Task: estimate the SevenNet-0 (machine-learned potential) result for CuGeBiTe (space group R3m) (remark: without LO-TO splitting).
Answer: highest Γ-point phonon frequency 186 cm⁻¹

Q: What does r²SCAN give for amorphous Ta65N35 (remark: a learned potential made the glass; some cells are partly ordered)?
A: The vibrational specific heat (harmonic, T = 500 K) is 0.190 J/(g K) and the vibrational specific heat (harmonic, T = 600 K) is 0.193 J/(g K).